DFT results

| Formula | Space group | Theory | Result |
|---|---|---|---|
| In2SeS | R3m | r2SCAN+rVV10 | unit cell volume (hexagonal axes) 334.6 Å³; number of formula units Z 3; volume per atom 27.88 Å³ |
| AgCuGa₂Se₄ | No. 121 | PET-MAD-S 1.6+D3(BJ) (machine-learned potential) | unit cell volume 366.7 Å³; number of formula units Z 2 |
| R-Nb₂O₅ | - | rVV10 | unit-cell volume 201.8 Å³; number of formula units Z 2; volume per atom 14.41 Å³ |
| SiGe3 | P3m1 | PET-OMAD-S (machine-learned potential) | unit cell volume 87.81 Å³; number of formula units Z 1 |
| Rb₃TaS₄ | No. 217 | r2SCAN+rVV10 | volume of the conventional unit cell 505.9 Å³; number of formula units Z 2 |
| SrHgS2 | C2/m | DFT (r2SCAN) | unit-cell volume 229.4 Å³; number of atoms in the cell 8; volume per atom 28.68 Å³ |
| Ge₂BiSb₃S₈ | No. 160 | rev-vdW-DF2 | volume of the conventional unit cell (hexagonal axes, Z = 3) 987.1 Å³ |
| ZrPtNi₃Pd | No. 9 | DFT-PBEsol | volume of the conventional unit cell 320.5 Å³; number of formula units Z 4 |